15R-ZnS, Ho-for-Zn substitution, 3a site at (0, 0, 0.4) by HSE06 (remark: further charges may be stable; 4f levels left out) → (+/0) defect level above the top of the valence band 3.38 eV, (+/0) defect level below the bottom of the conduction band 0.04 eV